Computed values

crystal & space group & functional & result \\
\hline
Li$_2$Ni$_{23}$O$_{24}$ & P2/m & r2SCAN meta-GGA & unit-cell volume (Z = 1) 438.1 Å³ \\
Cd5Se2Te3 & Cm & Stillinger-Weber (force field) & unit-cell volume 626.7 Å³; number of formula units Z 2; volume per atom 31.33 Å³ \\